DFT results

cubic Cu4RhMg (F-43m) by r²SCAN → ΔH_f -0.1 eV per atom
trigonal Y2PCl2 (P-3m1) by r2SCAN+rVV10 → ΔH_f -2.3 eV per atom
orthorhombic Al2Pd5Fe (Pbam) by r²SCAN → ΔH_f -0.6 eV per atom
rhombohedral Ga2In5As3Sb4 (R3m) by PET-MAD-S 1.6 (machine-learned potential) → ΔH_f -0.3 eV per atom
cubic RhRuTiHf (F-43m) by r²SCAN → ΔH_f -0.8 eV per atom
Cu3Sb0.5Fe0.5S4 (I-42m), chemically disordered alloy by r²SCAN → ΔH_f -0.4 eV per atom
FrAg4Cl7 (Immm) by r2SCAN+rVV10 → ΔH_f -0.9 eV per atom
AuPd2Sn2 (Pmma) by r²SCAN → ΔH_f -0.4 eV per atom
CsK3AuCl3 (Pm-3m) by GGA-PBEsol → ΔH_f -1.5 eV per atom
orthorhombic Ga2AuMgBa (Imm2) by HSE (remark: doubtful: it includes the strain energy of another functional's geometry) → ΔH_f -0.5 eV per atom
hexagonal ordered Hg0.5Zn0.5S (P6_3mc) by LDA → ΔH_f -0.6 eV per atom
hexagonal SnZr4C2Sb (P-6m2) by GGA-PBEsol → ΔH_f -0.9 eV per atom